| formula | symmetry | case | functional | remark | result |
|---|---|---|---|---|---|
| CuB2SnO6 | P-1, triclinic | - | GGA-PBEsol | - | maximum atom-resolved spin moment 0.657 μ_B |
| Sc$_4$P$_3$S | Cmmm, #65 | - | r²SCAN | - | E$_f$ -1.9 eV atom⁻¹ |
| intermetallic MoAu$_3$ | Pmmn, #59 | - | SevenNet-0 (machine-learned potential) | doubtful: it relaxed to a cell whose proportions differ from the given one's by over 8% | compression modulus 136 GPa |
| intermetallic MnIrPtGa | I$\bar{4}$m2, #119 | Al-for-Ga substitution, 1-in-8 replacement | PBEsol+DMFT | - | long-time d-shell moment in the paramagnet (maximum over sites) 3.776 μ_B; highest instantaneous on-site magnetic moment of the d electrons 3.906 μ_B |
| LuSbO$_4$ | C2/m, #12 | - | SevenNet-l3i5 (machine-learned potential) | - | lowest optical phonon frequency at Γ (imaginary shown as negative) 78.82 cm⁻¹ |
| IrSbS | Pca21 | - | r²SCAN | - | averaged LO-phonon energy E$_{LO}$ 26 meV |
| La$_8$GeSb$_3$Te$_4$ | R$\bar{3}$m, #166 | - | r2SCAN+rVV10 | - | Bader partial charge averaged over La sites 1.56 e; Bader partial charge averaged over Ge sites -1.94 e; Bader partial charge averaged over Sb sites -1.69 e; Bader partial charge averaged over Te sites -1.37 e |
| NaAg2TcF8 | P2/m | - | r2SCAN+rVV10 shifted to the HSE06 gap | - | long-wavelength index of refraction 2.46; high-frequency dielectric constant ε$_∞$ 6.04; real refractive index (589 nm) 1.19; Δn (long-wavelength limit) 1.752; birefringence value (Δn) at λ = 589 nm 1.007; direct absorption edge (α = 1 μm⁻¹) 0.89 eV |
| lanthanum indium sulfide LaInS$_3$ | Pnma, #62 | - | a fit to the RPA's screening (on r2SCAN's bands) | - | screening wave vector 1.32 Å⁻¹ |
| NbRuSi | I4mm | - | PET-OMat-S (machine-learned potential) | - | lowest optical phonon frequency at Γ (imaginary shown as negative) 151.2 cm⁻¹ |
| NaEu(SeO$_4$)$_2$ | P$\bar{1}$, #2 | - | r²SCAN | - | m(Eu) 5.99 μ_B |
| intermetallic Ag$_2$InGa | R3m, #160 | - | r²SCAN | - | d$_{NN}$(Ag–Ga) 2.78 angstrom; d$_{NN}$(Ag–In) 2.99 angstrom |
| C2H10N2O6P2Zn2 | P21/c | N vacancy, in equilibrium with the phases into which the crystal would decompose | r2SCAN+rVV10 with HSE06 band edges | - | formation energy at the VBM for charge state +1 -1.48 eV; formation energy at the VBM for charge state 0 2.67 eV; formation energy at the VBM for charge state -1 5.86 eV |
| MgTiCo4 intermetallic | F-43m, cubic | - | r²SCAN | - | atomic volume 13 Å³/atom |
| intermetallic Zr$_5$PtFe$_4$ | P4/mmm, #123 | AFM stacking of FM (110) layers | GGA-PBEsol | - | net spin moment 0.0 Bohr magnetons per atom |
| gadolinium copper silicide Gd$_2$CuSi$_3$ | Fmmm, #69 | - | r²SCAN | - | d$_{NN}$(Cu–Si) 2.26 angstrom; d$_{NN}$(Gd–Si) 3.08 angstrom |
| I-42m Cu2CdGeSe4(001) on P4/nmm LaOF(001) | - | - | r2SCAN+rVV10 with HSE06 band edges | - | hole barrier from Cu$_2$CdGeSe$_4$ into LaOF 2.36 eV; electron barrier from LaOF into Cu$_2$CdGeSe$_4$ -3.21 eV |
| CaBr$_2$(100) [Pnnm]/InP(111)B [F$\bar{4}$3m] interface | - | - | r2SCAN+rVV10 with HSE06 band edges | - | hole barrier from CaBr$_2$ into InP -2.36 eV; electron barrier from InP into CaBr$_2$ 2.15 eV |
| CdSnAs$_2$(110) [I$\bar{4}$2d]/AlInAs$_2$(112) [P$\bar{4}$m2] [zincblende (110)] interface, lattice match 2 | - | - | r2SCAN+rVV10 with dielectric-dependent hybrid r2SCAN band edges | not checked against measurements | hole barrier from CdSnAs$_2$ into AlInAs$_2$ 0.32 eV; electron barrier from AlInAs$_2$ into CdSnAs$_2$ -1.09 eV |
| K$_3$NaP$_2$O$_6$F$_2$ | P$\bar{3}$m1, #164 | (10$\bar{1}$0) surface, terminated by half a plane of KNa over 2 O | r²SCAN | - | E$_{surf}$ 0.5 J m⁻² |
| strontium sulfide SrS$_2$ | C2/c, #15 | lattice fixed to that of CaS$_2$ | GGA-PBEsol | - | maximum zone-centre vibrational frequency of the computational cell 431.2 cm⁻¹ |
| KNaNpCl6 | P-31c | - | r2SCAN+U | - | net spin moment 0.3 Bohr magnetons per atom |
| BiInSeS$_2$ | P2$_1$/m, #11 | temperature: 300 K | r2SCAN+rVV10 | - | median group velocity of heat-carrying phonons along the direction of highest thermal conductivity 1.2 km s⁻¹; median relaxation time of heat-carrying phonons along the highest-κ direction 6.0 ps |
| intermetallic Pt$_6$Cu$_2$Al | P4$_2$/mnm, #136 | - | r²SCAN | - | platinum 5d occupation number per atom 9.0; DOS-weighted average of E − E$_F$ over occupied Pt 5d states -3.37 eV; copper 3d occupation number per atom 9.7; DOS-weighted average of E − E$_F$ over occupied Cu 3d states -2.50 eV; aluminum 3p occupation number per atom 2.2; DOS-weighted average of E − E$_F$ over occupied Al 3p states -4.89 eV |